DFT results

Calculations on LiBiBr4 (C2/m, monoclinic) with r2SCAN+rVV10 yield a magnetic moment of 0.00 μB/atom.
Calculations on Mg5MnS6 (C2/m, monoclinic) with DFT (r2SCAN) yield a magnetic moment of 0.42 μB/atom.
Calculations on In3Te2Se (C2/m, monoclinic) with DFT (r2SCAN) yield a magnetic moment of 0.00 μB/atom.
With DFT (r2SCAN), we obtain for MgCo2O4 (magnesium cobaltite) (Imma, orthorhombic) a magnetic moment of 0.00 μB/atom.